DFT results

PtNiCo2Nb2Si4 (space group C222, No. 21) by MACE-MPA-0 (machine-learned potential) → volume of the unit cell 264.6 Å³, number of formula units Z 2
Ti3B4 (space group Immm, No. 71) by DFT (PBEsol) → volume of the unit cell (Z = 2) 133.1 Å³
Sn2Ag3Ni3 (space group Pmm2, No. 25) by DFT (PBE) → volume of the unit cell (8 atoms) 129.6 Å³, volume per atom 16.20 Å³
MgTiIrZn (space group F-43m) by SevenNet-0 (machine-learned potential) → volume of the unit cell (16 atoms) 249.1 Å³, volume per atom 15.57 Å³
In3AlP3As (space group Pm, No. 6) by DFT (r2SCAN) → volume of the unit cell 199.2 Å³, number of formula units Z 1
Li2HfS3 (space group C2/m) by r²SCAN+rVV10 → volume of the unit cell (24 atoms) 420.2 Å³
Ga2In2PSbAs2 (space group C2, No. 5) by DFT (PBE) → volume of the unit cell (16 atoms) 435.5 Å³
TiSiC2 (space group P3m1, No. 156) by DFT (PBE) → volume of the unit cell 94.68 Å³, number of atoms in the cell 8
Bi6Sr4O19 (space group I23, No. 197) by hybrid DFT (HSE06) → volume of the unit cell 920.5 Å³, number of atoms in the cell 58
In3Mg2 (space group P4/m, No. 83) by DFT (r2SCAN) → volume of the unit cell 233.9 Å³, number of formula units Z 2
Au2AgKSe2 (space group P3_121, No. 152) by hybrid DFT (HSE06) → volume of the unit cell (Z = 3) 563.8 Å³
Zn3MgCa2 (space group R-3m, No. 166) by r²SCAN+D3(BJ)-ATM → volume of the unit cell (hexagonal axes) 378.7 Å³, number of formula units Z 3
Ti3NbN4 (space group Pmmm, No. 47) by r²SCAN+SOC → volume of the unit cell 78.53 Å³, number of formula units Z 1
TaMoPt2 (space group Pmm2) by MACE-MPA-0 (machine-learned potential) → volume of the unit cell 63.18 Å³, number of atoms in the cell 4
rutile SnO2 (space group P42/mnm) by DFT (r2SCAN) (remark: doubtful) → volume of the unit cell 72.52 Å³, number of atoms in the cell 6
HgCd2S2Te (space group Cm, No. 8) by DFT-LDA → volume of the unit cell (12 atoms) 327.1 Å³, volume per atom 27.26 Å³
Y3Ga2N5 (space group R3m, No. 160) by rMS-RPBEl → volume of the unit cell (hexagonal axes) 474.5 Å³, number of formula units Z 3
GaPt2La (space group R-3m, No. 166) by vdW-DF2 → volume of the unit cell (hexagonal axes, Z = 3) 278.9 Å³
MnZrMg14 (space group Amm2, No. 38) by DFT (r2SCAN) → volume of the unit cell 704.3 Å³, number of atoms in the cell 32
In2Zn2S5 (space group R3m, No. 160) by r²SCAN+rVV10 → volume of the unit cell (hexagonal axes, 27 atoms) 588.6 Å³, volume per atom 21.80 Å³
Cu3Sr2S5 (space group Immm, No. 71) by MACE-MPA-0 (machine-learned potential) → volume of the unit cell (20 atoms) 414.4 Å³
SnSr2Se5 (space group P2_12_12, No. 18) by BEEF-vdW → volume of the unit cell 1844 Å³, number of formula units Z 8
ordered PbS0.25Te0.75 (space group P4/mmm, No. 123) by MACE-MPA-0 (machine-learned potential) → volume of the unit cell (8 atoms) 268.4 Å³, volume per atom 33.55 Å³
Zr24N31 (space group Pm) by DFT (r2SCAN) → volume of the unit cell 689.1 Å³, number of atoms in the cell 55, volume per atom 12.53 Å³
terbium vanadate (space group I4_1/amd, No. 141) by HSE06+D3 → volume of the unit cell (24 atoms) 314.9 Å³
Nb2LiNaO6 (space group R3, No. 146) by MACE-MPA-0 (machine-learned potential) → volume of the unit cell (hexagonal axes) 359.7 Å³, number of formula units Z 3, volume per atom 11.99 Å³
In6PtY (space group P4/mmm, No. 123) by DFT (r2SCAN) → volume of the unit cell 196.8 Å³, number of formula units Z 1, volume per atom 24.60 Å³
Ta3In2CoBa6O18 (space group R-3m, No. 166) by r²SCAN+rVV10 → volume of the unit cell (hexagonal axes, 90 atoms) 1279 Å³
HP3-silicon disulfide by SevenNet-0 (machine-learned potential) → volume of the unit cell (12 atoms) 278.6 Å³
ordered WSe0.5S1.5 (space group P3m1, No. 156) by vdW-DF-cx → volume of the unit cell 109.8 Å³, number of atoms in the cell 6, volume per atom 18.30 Å³
Sc2SbS (space group P-6m2, No. 187) by optPBE-vdW → volume of the unit cell 89.01 Å³, number of atoms in the cell 4, volume per atom 22.25 Å³
germanium by Tersoff (force field) → volume of the unit cell (8 atoms) 181.0 Å³, volume per atom 22.63 Å³